Calculated properties

formula  theory  shortest interfacial contact distance [Å]  interface dipole barrier [eV]
P6₃/mmc Zn(0001) on top of P2₁/c La₂Si₂O₇(001)  r2SCAN+rVV10  2.10  1.07